DFT results

Compound & Space group & Functional & Result \\
\hline
Ir2 La7 Sn2 & Imm2, #44 & DFT-r2SCAN & electric field gradient (EFG) V$_{zz}$ at tin nuclei -6.87 ×10²¹ V/m²; asymmetry parameter of the electric field gradient at Sn 0.72 \\
Ca1 Co3 O12 Si4 & P1, #1 & r²SCAN+U & electric field gradient (EFG) V$_{zz}$ at calcium nuclei 4.35 ×10²¹ V/m²; asymmetry parameter of the electric field gradient at Ca 0.96; magnitude of e²qQ/h at the Ca site 4.29 MHz; highest NQR transition frequency for Ca 0.829 MHz \\
Ba1 Ni1 Si3 & I4mm, #107 & DFT-r2SCAN & electric field gradient (EFG) V$_{zz}$ at barium nuclei 3.41 ×10²¹ V/m²; asymmetry parameter of the electric field gradient at Ba 0.00; magnitude of e²qQ/h at the Ba site 19.5 MHz; highest NQR transition frequency for Ba 9.74 MHz; electric field gradient (EFG) V$_{zz}$ at nickel nuclei -1.08 ×10²¹ V/m²; asymmetry parameter of the electric field gradient at Ni 0.00 \\
Cu2 Hf1 S2 Se1 & C2/m, #12 & DFT-r2SCAN & electric field gradient (EFG) V$_{zz}$ at hafnium nuclei -9.66 ×10²¹ V/m²; asymmetry parameter of the electric field gradient at Hf 0.87; magnitude of e²qQ/h at the Hf site 787 MHz; highest NQR transition frequency for Hf 155 MHz; electric field gradient (EFG) V$_{zz}$ at selenium nuclei -11.2 ×10²¹ V/m²; asymmetry parameter of the electric field gradient at Se 0.93 \\
Al1 Ga2 Sc8 & Immm, #71 & DFT-r2SCAN & electric field gradient (EFG) V$_{zz}$ at gallium nuclei 4.56 ×10²¹ V/m²; asymmetry parameter of the electric field gradient at Ga 0.99; magnitude of e²qQ/h at the Ga site 18.8 MHz; highest NQR transition frequency for Ga 10.9 MHz; electric field gradient (EFG) V$_{zz}$ at aluminum nuclei -0.70 ×10²¹ V/m²; asymmetry parameter of the electric field gradient at Al 0.02 \\
C$_{11}$H$_{14}$N$_{2}$O & C2/c, #15 & r²SCAN+rVV10 & electric field gradient (EFG) V$_{zz}$ at oxygen nuclei -16.8 ×10²¹ V/m²; asymmetry parameter of the electric field gradient at O 0.28; magnitude of e²qQ/h at the O site 10.4 MHz; highest NQR transition frequency for O 3.07 MHz; electric field gradient (EFG) V$_{zz}$ at nitrogen nuclei -7.73 ×10²¹ V/m²; asymmetry parameter of the electric field gradient at N 0.03 \\
InPO4·H2O & P-1 & DFT-r2SCAN & electric field gradient (EFG) V$_{zz}$ at indium nuclei 5.47 ×10²¹ V/m²; asymmetry parameter of the electric field gradient at In 0.22; magnitude of e²qQ/h at the In site 102 MHz; highest NQR transition frequency for In 17.0 MHz; electric field gradient (EFG) V$_{zz}$ at phosphorus nuclei 1.63 ×10²¹ V/m²; asymmetry parameter of the electric field gradient at P 0.72 \\
Cl1 H2 I3 La2 & P3m1, #156 & r²SCAN+rVV10 & electric field gradient (EFG) V$_{zz}$ at chlorine nuclei -0.57 ×10²¹ V/m²; asymmetry parameter of the electric field gradient at Cl 0.00; magnitude of e²qQ/h at the Cl site 1.14 MHz; highest NQR transition frequency for Cl 0.568 MHz \\
Ca3 Pd1 Pt8 & R$\bar{3}$m, #166 & DFT-r2SCAN & electric field gradient (EFG) V$_{zz}$ at palladium nuclei -9.34 ×10²¹ V/m²; asymmetry parameter of the electric field gradient at Pd 0.00; magnitude of e²qQ/h at the Pd site 149 MHz; highest NQR transition frequency for Pd 44.7 MHz \\
As1 La6 P2 Se3 & C2/m, #12 & r²SCAN+rVV10 & electric field gradient (EFG) V$_{zz}$ at arsenic nuclei 1.15 ×10²¹ V/m²; asymmetry parameter of the electric field gradient at As 0.13; magnitude of e²qQ/h at the As site 8.68 MHz; highest NQR transition frequency for As 4.35 MHz; electric field gradient (EFG) V$_{zz}$ at phosphorus nuclei 0.45 ×10²¹ V/m²; asymmetry parameter of the electric field gradient at P 0.10 \\
SrMgSbF & P4/nmm & DFT-r2SCAN & electric field gradient (EFG) V$_{zz}$ at strontium nuclei 4.41 ×10²¹ V/m²; asymmetry parameter of the electric field gradient at Sr 0.00; magnitude of e²qQ/h at the Sr site 32.5 MHz; highest NQR transition frequency for Sr 5.42 MHz; electric field gradient (EFG) V$_{zz}$ at magnesium nuclei -0.006 ×10²¹ V/m²; asymmetry parameter of the electric field gradient at Mg 0.00 \\
As1 Cu7 & Fm$\bar{3}$m, #225 & DFT-r2SCAN & electric field gradient (EFG) V$_{zz}$ at arsenic nuclei 0.00 ×10²¹ V/m² \\